DFT results

r2SCAN predicts that BaPdO₃ (C2/m, no. 12) has a nearest neighbours (Pd–O) of 2.01 Å and a nearest neighbours (Ba–O) of 2.76 Å.
a dielectric-dependent hybrid+SOC predicts that the junction between β-(AlₓGa₁₋ₓ)₂O₃ (x = 0.25) and β-Al₀.₂₅In₀.₂₅Ga₁.₅O₃, (010) orientation, at the in-plane lattice constant of β-Ga₂O₃ has an electron barrier from the first layer into the second of -0.469 eV, a calculated first layer's gap of 5.44 eV and a calculated second layer's gap of 5.02 eV.
r²SCAN+SOC gives Hf₂CoAs₂ (P6₃/mmc, no. 194) an orbital moments (spins along c, Co) of 0.026 μB and an orbital moments (spins along a, Co) of 0.074 μB.
r²SCAN+rVV10 predicts that Ce₂AsTe₃ (P4̄m2, no. 115) has a plasma frequency of 3.22 eV, a rms Fermi velocity of 5.87 ×10⁵ m/s, a resistivity times mean free path of 33.4 ×10⁻¹⁶ Ω m², a lowest plasma frequency of 0.38 eV, a highest plasma frequency of 3.94 eV and a resistivity times mean free path along best axis of 22.6 ×10⁻¹⁶ Ω m².
r2SCAN predicts that La₆AuIn (I4/mmm, no. 139) has a unscreened plasma energy of free electrons of 2.95 eV, a least unscreened plasma energy over polarisations of 2.69 eV, a lowest plasmon of 10.26 eV, a plasmonic quality −ε1/ε2 at 633 nm of 0.53, a sunlight absorbed by an opaque piece of 31 % and a daylight through a 10 nm film of 20 %.
r2SCAN predicts that CuBSSe (I2₁2₁2₁, no. 24) has a volume of 15.4 Å³ per atom.
r2SCAN predicts that Cu₂AmO₂(PO₄)₂ (C2/m, no. 12) has a calculated least direct gap of 1.21 eV and a calculated band gap with spin-orbit coupling of 1.25 eV.
rev-vdW-DF2 predicts that GeS2 (P42/nmc) has a lowest optical phonon at the zone centre (negative if imaginary) of 49.01 cm⁻¹, a mean lattice thermal conductivity at 300 K of 19.54 W/(m K), a lattice thermal conductivity across the c axis at 300 K of 28.76 W/(m K), a lattice thermal conductivity along the c axis at 300 K of 1.088 W/(m K) and a mean lattice thermal conductivity at 300 K with a single isotope of each element of 20.53 W/(m K).
r²SCAN+rVV10 gives MnVTe₄ (P2/m, no. 10) an elastic constant (C46) of 0.6 GPa.
r2SCAN gives Sc₂TiNi₃ (Immm, no. 71) a plasma frequency of 3.65 eV, a rms Fermi velocity of 3.81 ×10⁵ m/s, a resistivity times mean free path of 14.9 ×10⁻¹⁶ Ω m², a lowest plasma frequency of 1.98 eV, a highest plasma frequency of 4.69 eV and a resistivity times mean free path along best axis of 9.85 ×10⁻¹⁶ Ω m².
r2SCAN gives the 99Ru Mössbauer spectrum of YSc₂Ru (P4/mmm, no. 123) an isomer shift against Ru metal (Ru) of 0.01 mm/s, a quadrupole coupling (Ru) of 0.54 mm/s, a field gradient Vzz (Ru) of 6.99 ×10²¹ V/m² and a field gradient's asymmetry (Ru) of 0.00.
r2SCAN gives La₂RuGa₁₂ (P4/nbm, no. 125) a formation energy of -0.45 eV per atom.
r2SCAN predicts that ScV₂ (I4/mmm, no. 139) has a field gradient Vzz (Sc) of -3.91 ×10²¹ V/m², a field gradient's asymmetry (Sc) of 0.00, a quadrupole coupling size (Sc) of 20.8 MHz, a highest NQR line (Sc) of 4.45 MHz, a field gradient Vzz (V) of 3.32 ×10²¹ V/m² and a field gradient's asymmetry (V) of 0.00.
r²SCAN shifted to the HSE06 gap gives BiRhO₃ (Cmcm, no. 63) a refractive index at long wavelengths of 2.90, an electronic permittivity of 8.40, a refractive index at 589 nm of 3.26, a birefringence at long wavelengths of 0.198, a birefringence at 589 nm of 0.293 and an onset of direct absorption at 1 per μm of 2.32 eV.
r²SCAN shifted to the HSE06 gap gives CuRhSe₂ (R3̄m, no. 166) a refractive index at long wavelengths of 3.37, an electronic permittivity of 11.3, a refractive index at 589 nm of 4.43, a birefringence at long wavelengths of 0.056, a birefringence at 589 nm of 0.092 and an onset of direct absorption at 1 per μm of 1.86 eV.
r2SCAN predicts that TaMnRuIr (F-43m) has a permittivity at 633 nm (ε1) of 20 and a permittivity at 633 nm (ε2) of 18.